| Crystal | Symmetry | Theory | Energy of formation [eV/atom] |
|---|---|---|---|
| rhombohedral Pt6Al | #148 | r2SCAN meta-GGA | -0.26 |
| hexagonal ZrWGe4 | #181 | r2SCAN meta-GGA | -0.15 |